[rVV10] C10H8Br2Cl2As2Pt (#2): unit cell volume (Z = 1) = 348.6 Å³
[r2SCAN meta-GGA] Cu2ScSi2 (#139): cell volume = 144.9 Å³, number of atoms in the cell = 10